DFT results

[DFT-r2SCAN] Ti2MnCoIr2Ga2 in P-4m2: real relative permittivity (n² − k²) at 633 nm = 12, optical dielectric constant (imaginary part, 633 nm) = 15
[DFT-r2SCAN] BaCa2Ge2 in P21/m: formation energy per atom = -0.7 eV per atom
[DFT-r2SCAN] K2HfSi3O9 in P63/m: energy above hull (E_hull) = 0.0 meV/atom, energy of cohesion = 6.26 eV per atom, crystal density = 3.82 g cm⁻³, ΔH_f (incl. SOC) = -3.081 eV per atom
[DFT-r2SCAN] Sr2Pt4Zn5 in Fmmm: formation energy per atom = -0.7 eV per atom
[r2SCAN+rVV10] Mg(AsF6)2 in P-1, at 300 K: phononic part of the thermal conductivity = 1.8 W/m·K, κ_L (isotopically pure) = 1.8 W/m·K, lattice thermal conductivity of a polycrystal with 100 nm grains = 1.6 W/m·K, phononic thermal diffusivity = 0.67 mm²/s, C_V = 2.70 MJ/(m³ K), heat-capacity-weighted anharmonic phonon linewidth as a percentage of frequency = 2.9
[PBEsol+DMFT] MnSn2 in Pnnm (remark: not the ground state): computed bandgap = 0.0 eV
[r2SCAN shifted to the HSE06 gap] CuSbBO5 in C2/c: RI (long-wavelength limit) = 1.88, electronic contribution to the dielectric constant = 3.55, refractive index at a wavelength of 589 nm = 1.93, optical anisotropy Δn in the long-wavelength limit = 0.176, refractive-index anisotropy at 589 nm = 0.201, Abbe number = 25
[r2SCAN+rVV10 shifted to the HSE06 gap] C15H10BrClO3S in P-1: RI (long-wavelength limit) = 1.83, electronic contribution to the dielectric constant = 3.36, refractive index at a wavelength of 589 nm = 1.89, optical anisotropy Δn in the long-wavelength limit = 0.257, refractive-index anisotropy at 589 nm = 0.293, Abbe number = 19
[DFT-r2SCAN] Y2FeCoSi4 in Amm2: Si 3p electron count per atom (filled states) = 2.9, silicon 3p band centre (filled states only, Fermi level at zero) = -3.64 eV
[DFT-HSE06] ordered Ge0.75Si0.25 in P-4m2: computed smallest valence-to-conduction band separation at the same k-point = 1.18 eV, computed SOC-corrected band gap = 0.83 eV
[r2SCAN+rVV10] CaMg(HAsO4)2·2H2O in P-1: abs(C_Q) for Mg = 4.87 MHz, maximum magnesium nuclear quadrupole resonance (NQR) frequency = 1.41 MHz
[G0W0 from r2SCAN (with r2SCAN's spin-orbit coupling added)] Ga5P3Te3 in Cm: computed direct QP gap (G₀W₀+SOC) = 1.26 eV, smallest vertical gap minus band gap by single-shot GW including spin-orbit effects = 0.00 eV